r2SCAN predicts that CaPdGa3 [Cmcm] has a hull distance of 0.0 meV atom⁻¹, a crystal binding energy relative to isolated atoms of 3.59 eV per atom, a DOS at E_F of 0.24 per eV per atom, a band value of the electronic specific heat coefficient of 2.90 mJ/(mol K²) and a calculated density of 6.22 g/cc.
PBEsol gives fluorite calcium difluoride (CaF2) an average linear CTE at 300 K of 18.28 ppm/°C, a Grüneisen constant γ at 300 K of 1.761, a molar heat capacity at constant pressure and 300 K of 67.53 J/(mol K) and a standard entropy at 298.15 K of 68.76 J/(mol K). In the lab, CaF2 (Fm-3m) shows a linear thermal expansion coefficient of 18.9 10⁻⁶/K (Kodak Irtran 3), a Grüneisen parameter of 1.74 (from thermal expansion, bulk modulus and specific heat, thermoelastic data), a heat capacity of 67.03 J/(mol K) and a standard entropy of 68.87 J/(mol K) (fluorite, 298.15 K).